Mn3HgSe2Te2 (space group P3m1) was studied in GGA-PBEsol (remark: not the ground state), where its cell volume V equals 226.0 Å³, its number of formula units Z equals 1 and its volume per atom equals 28.25 Å³.